Within r2SCAN, rhombohedral In₅P₃As₂ (#160) (remark: without LO-TO splitting) is found to have an ω_max(Γ) of 329 cm^-1.
WMoTe3Se (P3m1) was studied in r²SCAN+rVV10 (remark: without LO-TO splitting), where its ω_max(Γ) equals 296 cm^-1.
Within r2SCAN, CoGe2 (Cmce) (remark: without LO-TO splitting) is found to have an ω_max(Γ) of 294 cm^-1.
Within rVV10, rhombohedral PbP₂Te₄ (#166) (on the lattice of PbAs2Te4) (remark: without LO-TO splitting) is found to have an ω_max(Γ) of 225 cm^-1.
Ba3V2O8 (R-3m) was studied in PBEsol (remark: without LO-TO splitting), where its ω_max(Γ) equals 861 cm^-1.
monoclinic CsRbK₂I₄ (#10) (at 2 GPa) was studied in r2SCAN (remark: without LO-TO splitting), where its ω_max(Γ) equals 142 cm^-1.
Within r2SCAN, monoclinic BaZnIrO₅ (#15) (remark: without LO-TO splitting) is found to have an ω_max(Γ) of 797 cm^-1.
tetragonal SrSc₂InGe (#107) was studied in PET-OMAD-S (machine-learned potential) (remark: without LO-TO splitting), where its ω_max(Γ) equals 217 cm^-1.